Calculated properties

In2AlAs3 (I-4m2, no. 119); PET-MAD-S 1.6 (machine-learned potential); unit cell volume 317.3 Å³; number of atoms in the cell 12; volume per atom 26.44 Å³
magnesium orthotitanate (Mg2TiO4) (P-3m1, no. 164); SevenNet-l3i5+D3(BJ) (machine-learned potential); unit cell volume 157.8 Å³; number of formula units Z 2
ScAl3N4 (Pm-3m, no. 221); PET-MAD-S 1.6 (machine-learned potential); volume of the unit cell (8 atoms) 73.13 Å³
ScMgBiSb (P4/nmm, no. 129); PBE; conventional cell volume 203.9 Å³; number of formula units Z 2; volume per atom 25.49 Å³
PbSn4S5 (I4/mmm, no. 139); PBEsol; cell volume 480.9 Å³; number of atoms in the cell 20
YPtAlGe (Cmcm, no. 63); PET-OMAD-S (machine-learned potential); unit cell volume (16 atoms) 302.6 Å³
Sc4Y3N7 (R3m, no. 160); r²SCAN; cell volume V (hexagonal axes, Z = 3) 536.2 Å³
Mn3Ni8Cu2Ga3 (P4/mmm, no. 123); r²SCAN; cell volume V 187.2 Å³; number of atoms in the cell 16